With PBEsol + spin-orbit coupling, we obtain for W3Mo (space group Immm) a plasma frequency ω_p of 7.1 eV, a r.m.s. band velocity at the Fermi level of 0.83 ×10⁶ m/s, a logarithmic average phonon frequency ω_log of 20 meV, a root-mean-square phonon energy ħω_2 weighted by electron–phonon coupling of 22 meV, a product λ⟨ω²⟩ of electron-phonon coupling strength and mean-square phonon energy of 140 meV² and a median phonon energy weighted by α²F(ω)/ω of 21 meV.

With PET-MAD-S 1.6+D3(BJ) (machine-learned potential), we obtain for Cu2BeSiS3Se (space group Cm) a bulk elastic modulus of 89 GPa.

Calculations on Ag3In2Sn2 (space group C2/m) with r2SCAN meta-GGA yield a nearest-neighbour Ag–In distance of 2.86 Å and a nearest-neighbour Ag–Sn distance of 2.92 Å.

With r2SCAN meta-GGA, we obtain for the (C_Si–C_Si) defect complex in zinc-blende Si0.5Ge0.5 (an ordered alloy) (remark: C_Si–C_Si can rearrange into a lower defect; C_Si(0) can rearrange into a lower defect) an association energy for C_Si⁰ + C_Si⁰ → (C_Si-C_Si)⁰ (isolated defects minus complex) of -0.16 eV.

With r2SCAN meta-GGA, we obtain for LaY(AsO4)2 (space group I-4) a pressure derivative of the band gap of 38.1 meV/GPa, a calculated ∂E_g/∂(ln V) of -5.56 eV, a calculated dE_g^dir/d ln V of -5.56 eV and a hydrostatic bulk modulus of 146 GPa.

With HSE06 hybrid DFT, we obtain for Sr3Ir2C (space group C2/c) a calculated VBM–CBM gap of 0.00 eV.

Calculations on Y5Ru3Ga2 (space group I213) with r2SCAN meta-GGA yield a ruthenium electric field gradient (V_zz) of -14.9 ×10²¹ V/m², an asymmetry parameter η of the Ru EFG tensor of 0.90, a magnitude of e²qQ/h at the Ru site of 166 MHz, a highest zero-field quadrupole resonance frequency of the Ru nuclei of 44.5 MHz, a gallium electric field gradient (V_zz) of 9.44 ×10²¹ V/m² and an asymmetry parameter η of the Ga EFG tensor of 0.00.

Calculations on Ba_K in K2Ag4S3 (space group C2/m) (site 4i at 0.17 0 0.34, in the growth that favours it most) with r²SCAN with HSE06 band edges yield a formation energy at the VBM for charge state +1 of 0.17 eV and a formation energy at the VBM for charge state 0 of 1.02 eV.

With r2SCAN meta-GGA, we obtain for K2YbHgF6 (space group C2) a spin polarization ratio at the Fermi level of -95 %.

Calculations on CuInW2O8 (space group C2/c) with r2SCAN meta-GGA yield a mean atoms-in-molecules (AIM) basin volume for Cu of 10.3 Å³, a mean atoms-in-molecules (AIM) basin volume for In of 11.4 Å³, a mean atoms-in-molecules (AIM) basin volume for W of 9.1 Å³ and a mean atoms-in-molecules (AIM) basin volume for O of 12.4 Å³.

With HSE06 hybrid DFT, we obtain for MgAgGaSe3 (space group Cm) an electron effective mass m* of 0.16 m0.

Calculations on NbVO4 (space group Cmcm) with SevenNet-0 (machine-learned potential) yield a bulk elastic modulus of 70 GPa.

Calculations on NaTlSSe (space group I212121) with r2SCAN meta-GGA yield a mean atomic volume of 29.8 Å^3/atom.

With r2SCAN meta-GGA, we obtain for U2Cr30P19 (space group P-6) a formation energy of -0.47 eV per atom.

Calculations on the amorphous Hf0.9P0.1O2.05–3C-SiC interface with dielectric-dependent PBE0 (remark: a learned potential made the glass; this method failed its lab check) yield a calculated insulator band gap of 6.398 eV.

With r2SCAN meta-GGA, we obtain for AgIn5Sn (space group C2/c) an orbital-resolved DOS at E_F for Ag 4d (eV⁻¹ per Ag atom) of 0.052, an orbital-resolved DOS at E_F for In 5s (eV⁻¹ per In atom) of 0.12, an orbital-resolved DOS at E_F for In 5p (eV⁻¹ per In atom) of 0.31, an orbital-resolved DOS at E_F for Sn 5s (eV⁻¹ per Sn atom) of 0.096 and an orbital-resolved DOS at E_F for Sn 5p (eV⁻¹ per Sn atom) of 0.36.

Calculations on ScSnMoO6 (space group P42nm) with HSE06 hybrid DFT yield an ε_inf of 4.92, a RI of 2.22, an optical anisotropy Δn of 0.123, a R (below E_g) of 0.143 and an electronic polarizability α_e of 14.3 Å³ per formula unit.

With r²SCAN+U, we obtain for NiCr2O7 (space group P-1) a formation energy of -1.53 eV per atom.

Calculations on KAgGeF6 (space group P312) with r2SCAN meta-GGA yield a Ge 4p electron count per atom (filled states) of 0.7, a band center ε_4p − E_VBM of occupied Ge states of -5.92 eV, a F 2p electron count per atom (filled states) of 5.6 and a band center ε_2p − E_VBM of occupied F states of -3.92 eV.

With r²SCAN + spin-orbit coupling, we obtain for In2Te2S (space group C2/m) an intrinsic Seebeck coefficient at 900 K of -459 μV/K.

Calculations on PNTe (space group Cmce) with r²SCAN+rVV10 yield a total magnetic moment per atom of 0.00 μB/atom.

With r2SCAN meta-GGA, we obtain for Ti3MoIr2 (space group Cmmm) an interband ε_2 at 0.5 eV of 43, an interband ε_2 at 0.75 eV of 31, an interband ε_2 at 1 eV of 34, an interband ε_2 at 1.25 eV of 40, an interband ε_2 at 1.5 eV of 43 and an interband ε_2 at 2 eV of 40.

With r2SCAN meta-GGA, we obtain for SrGeO3 (space group Pm-3m) a ratio of bulk modulus to shear modulus of 1.41, a longitudinal wave speed c_L of 7.72 km s⁻¹, a transverse speed of sound of 4.66 km s⁻¹, a Debye sound velocity v_D of 5.15 km s⁻¹, a T_D of 689 K and a theoretical minimum κ_L of 1.9 W m-1 K-1.

With HSE06 + spin-orbit coupling, we obtain for CB electrons in ordered Cd0.75Zn0.25Se (space group P-43m) a thermoelectric power at 900 K and a carrier density of 1e+18 cm⁻³ of -369 μV/K, a thermoelectric power at 900 K and a carrier density of 1e+19 cm⁻³ of -185 μV/K and a thermoelectric power at 900 K and a carrier density of 1e+20 cm⁻³ of -62 μV/K.